Calculated properties

DFT (PBEsol) gives orthorhombic YMn₂Si₂ (Fmmm) (remark: doubtful: it relaxed to a cell whose proportions differ from the given one's by over 8%) a unit-cell volume of 302.3 Å³ and a number of formula units Z of 4.